{"compound": "Li3AgIn4Se4S4", "space_group": "R3m", "method": "r2SCAN+rVV10", "mass density [g/cm^3]": 5.32, "ΔE vs. competing phases [meV/atom]": 34, "cohesive energy [eV per atom]": 3.52}
{"compound": "amorphous 49.3Al2O3-37.3GeO2-13.4TiO2 (mol%)", "method": "r2SCAN+rVV10", "remark": "a learned potential made the glass", "ρ [g/cm^3]": 3.693, "Young's modulus E [GPa]": 133.758, "average cation coordination": 4.708, "bond length (mean) [Å]": 1.825, "per-atom formation energy [eV per atom]": -2.802}
{"compound": "Y3GeN", "space_group": "P4/mbm", "method": "PBEsol", "mass density [g/cm^3]": 5.78, "ΔE vs. competing phases [meV/atom]": 85, "density of states at the Fermi level [per eV per atom]": 0.81}
{"compound": "amorphous 31Al2O3-59.2SiO2-9.9Y2O3 (mol%)", "method": "a learned potential", "ρ [g/cm^3]": 2.941, "total atomic number density [atoms/nm³]": 75.575, "mean coordination of the cations": 4.485}
{"compound": "AgCu2InS4", "space_group": "I-42m", "method": "r2SCAN", "mass density [g/cm^3]": 4.830, "average nearest-neighbor distance ⟨d_NN⟩ [Å]": 2.325, "cell parameter a [Å]": 5.490, "unit-cell parameter c [Å]": 10.90, "mean distance between the indium site and the 4 closest atoms [Å]": 2.480}
{"compound": "Ag3ClF2", "space_group": "Pmmn", "method": "r2SCAN", "mass density [g/cm^3]": 6.61}
{"compound": "Ba2ZnWO6", "space_group": "R-3m", "method": "r2SCAN+rVV10", "mass density [g/cm^3]": 7.47, "ΔE vs. competing phases [meV/atom]": 35, "cohesive energy [eV per atom]": 5.88}
{"compound": "SrZn15S16", "space_group": "P2_1", "method": "r2SCANh", "mass density [g/cm^3]": 4.03}
{"compound": "PmP2O6Br", "space_group": "Pbcm", "method": "r2SCAN+rVV10", "mass density [g/cm^3]": 4.32, "ΔE vs. competing phases [meV/atom]": 57}
{"compound": "InBO2", "space_group": "R-3", "method": "r2SCAN", "mass density [g/cm^3]": 4.68, "ΔE vs. competing phases [meV/atom]": 93, "cohesive energy [eV per atom]": 5.49, "density of states at the Fermi level [per eV per atom]": 0.01}
{"compound": "Lu3NbO7", "space_group": "C2221", "method": "r2SCAN", "mass density [g/cm^3]": 8.65, "ΔE vs. competing phases [meV/atom]": 31, "cohesive energy [eV per atom]": 7.17}
{"compound": "Y2Ti2Si3", "space_group": "Cmcm", "method": "r2SCAN", "mass density [g/cm^3]": 4.35, "ΔE vs. competing phases [meV/atom]": 105, "cohesive energy [eV per atom]": 5.25, "density of states at the Fermi level [per eV per atom]": 0.37}
{"compound": "BaMnGe", "space_group": "P4/nmm", "method": "r2SCAN", "mass density [g/cm^3]": 5.44, "ΔE vs. competing phases [meV/atom]": -52, "cohesive energy [eV per atom]": 3.59, "density of states at the Fermi level [per eV per atom]": 0.10}
{"compound": "AgMn3(CO3)4", "space_group": "R32", "method": "r2SCAN+U", "mass density [g/cm^3]": 3.94}
{"compound": "MgIr2O4", "space_group": "Fd-3m", "method": "r2SCAN", "mass density [g/cm^3]": 9.66, "ΔE vs. competing phases [meV/atom]": 261, "cohesive energy [eV per atom]": 5.10}
{"compound": "LaMnAlO4", "space_group": "P3", "method": "r2SCAN+U", "mass density [g/cm^3]": 5.73}
{"compound": "Sc4Bi3Se", "space_group": "Cmmm", "method": "PBEsol", "mass density [g/cm^3]": 7.49, "ΔE vs. competing phases [meV/atom]": 42, "density of states at the Fermi level [per eV per atom]": 0.38}
{"compound": "YFeAlSi2", "space_group": "P3m1", "method": "r2SCAN", "mass density [g/cm^3]": 3.96, "ΔE vs. competing phases [meV/atom]": 213, "cohesive energy [eV per atom]": 4.67, "density of states at the Fermi level [per eV per atom]": 0.30}
{"compound": "W2N3", "space_group": "C2/m", "method": "r2SCAN", "mass density [g/cm^3]": 12.54, "cohesive energy [eV per atom]": 6.45, "density of states at the Fermi level [per eV per atom]": 0.022}
{"compound": "ordered Al2Te0.75Se0.25", "space_group": "Amm2", "method": "PBEsol", "mass density [g/cm^3]": 4.388, "average nearest-neighbor distance ⟨d_NN⟩ [Å]": 2.734, "cell parameter a [Å]": 5.273, "b-axis length [Å]": 5.266, "unit-cell parameter c [Å]": 18.47, "average first-shell bond length around the Al site [Å]": 2.807}
{"compound": "amorphous 23.7La2O3-47.3ZrO2-15.3Y2O3-13.7Ta2O5 (mol%)", "method": "r2SCAN+rVV10", "remark": "a learned potential made the glass", "ρ [g/cm^3]": 6.21}
{"compound": "VRuRhPt", "space_group": "Pmmm", "method": "PBEsol", "mass density [g/cm^3]": 13.79, "average nearest-neighbor distance ⟨d_NN⟩ [Å]": 2.651, "cell parameter a [Å]": 3.736, "b-axis length [Å]": 3.761, "unit-cell parameter c [Å]": 3.856, "mean distance between the vanadium site and the 12 closest atoms [Å]": 2.676}
{"compound": "BaMnSb", "space_group": "P4/nmm", "method": "PBEsol", "remark": "not the ground state", "mass density [g/cm^3]": 6.159, "average nearest-neighbor distance ⟨d_NN⟩ [Å]": 2.976, "cell parameter a [Å]": 4.715, "unit-cell parameter c [Å]": 7.618, "mean distance between the antimony site and the 4 closest atoms [Å]": 2.763}
{"compound": "amorphous Zn74Ga26 oxide", "method": "r2SCAN+rVV10", "remark": "a learned potential made the glass", "ρ [g/cm^3]": 5.42}